Computed values

Crystal & Symmetry & Case & Theory & Remark & Result \\
\hline
anorpiment (As$_{2}$S$_{3}$) & No. 2 & As$_{S}$, most favourable growth environment for this defect, position 2i, (x, y, z) = (0.5, 0.12, 0.76) & r2SCAN+rVV10 with HSE06 band edges & - & defect formation energy at the valence band maximum (q = +1) 0.38 eV; defect formation energy at the valence band maximum (q = 0) 1.14 eV; defect formation energy at the valence band maximum (q = -1) 2.57 eV \\
Sb$_{3}$Ag gate on a-ZrO$_{2}$ & - & - & DFT (r2SCAN) & a learned potential made the glass & vacuum work function of the electrode cleaved from the insulator 4.422 eV; unrelaxed work of separation 0.342 J m⁻² \\
BaMg2Sb2 & P-3m1 & - & HSE06 + SOC & - & undoped conductivity σ divided by scattering time τ at 600 K 0.00011 ×10¹⁸ per Ω m s; undoped conductivity σ divided by scattering time τ at 900 K 0.0088 ×10¹⁸ per Ω m s \\
tetragonal Ti-Ir-Al compound TiIr$_{4}$Al$_{3}$ & No. 139 & - & DFT (r2SCAN) & - & computed E$_{g}$ 0.00 eV \\
orthorhombic K$_{2}$Li$_{2}$SnTe$_{4}$ (potassium lithium tin telluride) & No. 42 & - & r2SCAN+rVV10 & - & Li quadrupolar coupling magnitude 0.036 MHz; position of the highest-frequency peak in the lithium NQR spectrum 0.020 MHz; V$_{zz}$(Sn) -1.85 ×10²¹ V/m²; tin electric field gradient (EFG) asymmetry parameter 0.05 \\
SrMg2PtAu & I4mm & - & DFT (r2SCAN) & - & orbital-resolved DOS at E$_{F}$ for Sr 4d (eV⁻¹ per Sr atom) 0.40; orbital-resolved DOS at E$_{F}$ for Pt 5d (eV⁻¹ per Pt atom) 0.16; orbital-resolved DOS at E$_{F}$ for Au 5d (eV⁻¹ per Au atom) 0.054 \\
tetragonal Mn-Pd-Cu compound MnPd$_{5}$Cu$_{4}$ & No. 123 & - & DFT (r2SCAN) & - & density of states at the Fermi energy 0.33 per eV per atom \\
hexagonal Ti$_{3}$NbN$_{4}$ (titanium niobium nitride) & No. 194 & - & r2SCAN with the coupling to phonons & - & electronic heat capacity coefficient calculated with r2SCAN, after any correction for spin-orbit interaction 17.61 mJ/(mol K²) \\
hexagonal Hf$_{4}$InGaC$_{2}$ (hafnium indium gallium carbide) & No. 187 & - & DFT (r2SCAN) & - & Ga 4s orbital occupancy per atom 1.2; Ga 4s-band center vs. E$_{F}$ (occupied states) -5.88 eV; Ga 4p orbital occupancy per atom 2.2; Ga 4p-band center vs. E$_{F}$ (occupied states) -2.16 eV; C 2p orbital occupancy per atom 3.3; C 2p-band center vs. E$_{F}$ (occupied states) -3.57 eV \\
monoclinic ZnCr$_{2}$O$_{7}$ (zinc chromium oxide) & No. 4 & - & DFT (r2SCAN) & - & elastic stiffness C11 66.1 GPa; elastic stiffness C12 1.2 GPa; elastic stiffness C13 20.1 GPa; elastic stiffness C22 13.0 GPa; elastic stiffness C23 5.8 GPa; elastic stiffness C33 35.0 GPa \\
tetragonal RaLa$_{9}$Ge$_{2}$S$_{8}$ & No. 129 & - & DFT (r2SCAN) & - & density 5.62 g cm⁻³; energy relative to the most stable decomposition products 39 meV per atom; energy of cohesion 5.54 eV atom⁻¹; Fermi-level density of states 0.40 per eV per atom \\
rhombohedral Sr$_{3}$Zn$_{3}$BiAs$_{2}$H$_{3}$ & No. 146 & at 10 GPa & DFT-PBEsol & - & lowest Γ-point phonon frequency excluding acoustic modes (imaginary reported as negative) 79.38 1/cm \\